Calculations on Sr2Sb2O7 (Imma) with HSE06 hybrid DFT (remark: without LO-TO splitting) yield an ω_max(Γ) of 793 1/cm.

Calculations on Cs2Rb4ZnFeO5 (Cm) with HSE06 hybrid DFT yield a computed minimum direct band gap of 2.47 eV.

With DFT (PBEsol), we obtain for MgZnSn2Se3Te (Cm) a conduction-band effective mass of 0.21 mₑ.

Calculations on monoclinic CoAl2Si2 (C2/m) with DFT (PBEsol) yield a volume per atom of 14 Å^3/atom.